{"formula": "SnLa2PbO6", "sg": "R3, no. 146", "xc": "PBEsol+D3(BJ)", "unit cell volume (hexagonal axes) [Å³]": 472.0, "number of atoms in the cell": 30}
{"formula": "Al3Ga4NSb6", "sg": "R3m, no. 160", "xc": "PBEsol", "unit cell volume (hexagonal axes, 42 atoms) [Å³]": 1096}
{"formula": "NaZn4As3", "sg": "R-3m", "xc": "r2SCAN", "unit cell volume (hexagonal axes, Z = 3) [Å³]": 485.0}
{"formula": "PtCs2H2", "sg": "I4/mmm, no. 139", "xc": "r2SCAN", "unit cell volume (Z = 2) [Å³]": 263.8, "volume per atom [Å³]": 26.38}
{"formula": "Ir2La3", "sg": "R-3, no. 148", "xc": "PET-OMat-S (machine-learned potential)", "unit cell volume (hexagonal axes) [Å³]": 1213, "number of atoms in the cell": 45, "volume per atom [Å³]": 26.95}
{"formula": "AlAuSc", "sg": "P-62c, no. 190", "xc": "r2SCAN", "unit cell volume [Å³]": 331.0, "number of atoms in the cell": 18, "volume per atom [Å³]": 18.39}
{"formula": "Li6PO5I", "sg": "F-43m, no. 216", "xc": "SOGGA", "unit cell volume [Å³]": 586.8, "number of formula units Z": 4, "volume per atom [Å³]": 11.28}
{"formula": "Lu4SiAsSe2", "sg": "P2/m, no. 10", "xc": "r2SCAN", "unit cell volume [Å³]": 183.6, "number of atoms in the cell": 8}
{"formula": "Ba2TeCl2", "sg": "P-3m1, no. 164", "xc": "r2SCAN", "unit cell volume (5 atoms) [Å³]": 186.9}
{"formula": "ZnMg2As2", "sg": "P3m1, no. 156", "xc": "r2SCAN", "unit cell volume (5 atoms) [Å³]": 100.1}
{"formula": "GeSi4", "sg": "R3m, no. 160", "xc": "Tersoff (force field)", "unit cell volume (hexagonal axes) [Å³]": 615.5, "number of formula units Z": 6, "volume per atom [Å³]": 20.52}
{"formula": "BaSiF6", "sg": "R-3", "xc": "PBEsol", "unit cell volume (hexagonal axes, Z = 3) [Å³]": 335.6}
{"formula": "GaCo2Li3O6", "sg": "P-3m1, no. 164", "xc": "r²SCAN+U", "unit cell volume (12 atoms) [Å³]": 98.76}
{"formula": "TaZr2HfN4", "sg": "P3m1, no. 156", "xc": "PBEsol", "unit cell volume (Z = 1) [Å³]": 90.48, "volume per atom [Å³]": 11.31}
{"formula": "K2Rb3CsAs2", "sg": "P3m1, no. 156", "xc": "HSE06", "unit cell volume [Å³]": 337.7, "number of formula units Z": 1, "volume per atom [Å³]": 42.22}
{"formula": "Al3NiAg2Ti2Hf", "sg": "Amm2, no. 38", "xc": "PBEsol", "unit cell volume [Å³]": 287.8, "number of formula units Z": 2}
{"formula": "vacancy-ordered double perovskite Rb2SnBr6", "sg": "Fm-3m", "xc": "PBE", "unit cell volume [Å³]": 1332, "number of atoms in the cell": 36}
{"formula": "SnTiBa2O6", "sg": "Pmm2, no. 25", "xc": "PET-OMAD-S (machine-learned potential)", "unit cell volume (10 atoms) [Å³]": 134.2, "volume per atom [Å³]": 13.42}
{"formula": "AlYCd", "sg": "P6_3/mmc, no. 194", "xc": "HSEsol+SOC", "unit cell volume [Å³]": 134.0, "number of atoms in the cell": 6}
{"formula": "IrScSe3", "sg": "Pnma, no. 62", "xc": "r2SCAN", "unit cell volume (20 atoms) [Å³]": 402.8}
{"formula": "MnCa2TeO6", "sg": "Fm-3m, no. 225", "xc": "r2SCAN", "remark": "not the ground state", "unit cell volume [Å³]": 498.5, "number of atoms in the cell": 40}
{"formula": "NiCoB2", "sg": "Amm2, no. 38", "xc": "PBEsol", "unit cell volume [Å³]": 61.65, "number of formula units Z": 2, "volume per atom [Å³]": 7.706}
{"formula": "Al3ScInN5", "sg": "R3m, no. 160", "xc": "r2SCAN", "unit cell volume (hexagonal axes) [Å³]": 366.1, "number of atoms in the cell": 30}
{"formula": "Pt2Nd", "sg": "Fd-3m, no. 227", "xc": "revPBE+D3", "unit cell volume (Z = 8) [Å³]": 453.8}
{"formula": "ZnMgTeS", "sg": "R3m, no. 160", "xc": "r²SCAN+rVV10", "unit cell volume (hexagonal axes, 12 atoms) [Å³]": 305.8, "volume per atom [Å³]": 25.48}
{"formula": "BiPb2InAu2", "sg": "P-4m2, no. 115", "xc": "r2SCAN", "unit cell volume [Å³]": 164.8, "number of atoms in the cell": 6}
{"formula": "ScY5N6", "sg": "C2/m, no. 12", "xc": "r2SCAN", "unit cell volume [Å³]": 339.1, "number of atoms in the cell": 24}
{"formula": "Cu4AuSr", "sg": "P-6m2, no. 187", "xc": "r2SCAN", "unit cell volume [Å³]": 101.8, "number of atoms in the cell": 6}
{"formula": "GeSi3", "sg": "Pmmn, no. 59", "xc": "Tersoff (force field)", "unit cell volume [Å³]": 165.1, "number of formula units Z": 2, "volume per atom [Å³]": 20.64}
{"formula": "CuLi3Cl6", "sg": "R3, no. 146", "xc": "HSE06", "unit cell volume (hexagonal axes, 30 atoms) [Å³]": 575.2, "volume per atom [Å³]": 19.17}
{"formula": "SrO3", "sg": "Aea2, no. 41", "xc": "r2SCAN", "unit cell volume [Å³]": 228.0, "number of formula units Z": 4, "volume per atom [Å³]": 14.25}
{"formula": "CaCoPt2Si2", "sg": "Cmmm", "xc": "r2SCAN", "unit cell volume (12 atoms) [Å³]": 186.6}